crystal  symmetry  method  remark  result
MoSeS  P-3m1  r2SCAN+SOC  The undoped crystal's own electrons and holes change the coefficient by 10 μV/K or more up to 10¹⁹ per cm³ at 900 K, and the second set's often at heavier doping and lower temperature too. Those values hang on the gap, and on giving electrons and holes the same relaxation time. r2SCAN usually makes a gap too narrow. HSE06 gives these bands a gap of 1.26 eV  ratio of a-axis electrical conductivity to relaxation time at 600 K without doping 0.0031 ×10¹⁸ per Ω m s; ratio of a-axis electrical conductivity to relaxation time at 900 K without doping 0.086 ×10¹⁸ per Ω m s; undoped electrical conductivity over relaxation time along the c axis at 600 K 0.0015 ×10¹⁸ per Ω m s; undoped electrical conductivity over relaxation time along the c axis at 900 K 0.033 ×10¹⁸ per Ω m s
AgAsPtS2  No. 36  r2SCAN+SOC  The undoped crystal's own electrons and holes change the coefficient by 10 μV/K or more up to 10¹⁸ per cm³ at 300 K, up to 10¹⁹ at 600 K and up to 10²⁰ at 900 K, and the second set's often at heavier doping and lower temperature too. Those values, of which some even have their sign reversed, hang on the gap, and on giving electrons and holes the same relaxation time. r2SCAN usually makes a gap too narrow. HSE06 gives these bands a gap of 0.69 eV  undoped conductivity σ divided by scattering time τ at 300 K 0.029 ×10¹⁸ per Ω m s; undoped conductivity σ divided by scattering time τ at 600 K 0.63 ×10¹⁸ per Ω m s; undoped conductivity σ divided by scattering time τ at 900 K 2.4 ×10¹⁸ per Ω m s
O6Re2Sb  No. 15  HSE06+SOC  -  undoped conductivity σ divided by scattering time τ at 300 K 120 ×10¹⁸ per Ω m s; undoped conductivity σ divided by scattering time τ at 600 K 110 ×10¹⁸ per Ω m s; undoped conductivity σ divided by scattering time τ at 900 K 110 ×10¹⁸ per Ω m s
N2SeZr2  No. 194  r2SCAN+SOC  The undoped crystal's own electrons and holes change the coefficient by 10 μV/K or more up to 10¹⁸ per cm³ at 600 K and up to 10¹⁹ at 900 K, and the second set's often at heavier doping and lower temperature too. Those values hang on the gap, and on giving electrons and holes the same relaxation time. r2SCAN usually makes a gap too narrow  ratio of a-axis electrical conductivity to relaxation time at 300 K without doping 4.6e-06 ×10¹⁸ per Ω m s; ratio of a-axis electrical conductivity to relaxation time at 600 K without doping 0.0085 ×10¹⁸ per Ω m s; ratio of a-axis electrical conductivity to relaxation time at 900 K without doping 0.14 ×10¹⁸ per Ω m s; undoped electrical conductivity over relaxation time along the c axis at 300 K 4e-06 ×10¹⁸ per Ω m s; undoped electrical conductivity over relaxation time along the c axis at 600 K 0.0059 ×10¹⁸ per Ω m s; undoped electrical conductivity over relaxation time along the c axis at 900 K 0.079 ×10¹⁸ per Ω m s
H2Li2Pt  No. 71  HSE06+SOC  -  undoped electrical conductivity over relaxation time along the c axis at 300 K 23 ×10¹⁸ per Ω m s; undoped electrical conductivity over relaxation time along the c axis at 600 K 23 ×10¹⁸ per Ω m s; undoped electrical conductivity over relaxation time along the c axis at 900 K 22 ×10¹⁸ per Ω m s
Ba2OSb2Zn2  No. 194  HSE06+SOC  -  ratio of a-axis electrical conductivity to relaxation time at 600 K without doping 0.0017 ×10¹⁸ per Ω m s; ratio of a-axis electrical conductivity to relaxation time at 900 K without doping 0.049 ×10¹⁸ per Ω m s
trirutile Bi2MgO6  -  HSE06+SOC  -  undoped conductivity σ divided by scattering time τ at 600 K 0.00012 ×10¹⁸ per Ω m s; undoped conductivity σ divided by scattering time τ at 900 K 0.0078 ×10¹⁸ per Ω m s
CuP3Si2  No. 44  r2SCAN+SOC  The undoped crystal's own electrons and holes change the coefficient by 10 μV/K or more up to 10²⁰ per cm³ at 300 K, up to 10²⁰ at 600 K and up to 10²⁰ at 900 K, and the second set's often at heavier doping and lower temperature too. Those values, of which some even have their sign reversed, hang on the overlap, and on giving electrons and holes the same relaxation time. r2SCAN can close a real gap. HSE06 gives these bands a gap of 0.27 eV  ratio of a-axis electrical conductivity to relaxation time at 300 K without doping 17 ×10¹⁸ per Ω m s; ratio of a-axis electrical conductivity to relaxation time at 600 K without doping 32 ×10¹⁸ per Ω m s; ratio of a-axis electrical conductivity to relaxation time at 900 K without doping 47 ×10¹⁸ per Ω m s; intrinsic σ/τ along b at 300 K 2.2 ×10¹⁸ per Ω m s; intrinsic σ/τ along b at 600 K 3.5 ×10¹⁸ per Ω m s; intrinsic σ/τ along b at 900 K 5.0 ×10¹⁸ per Ω m s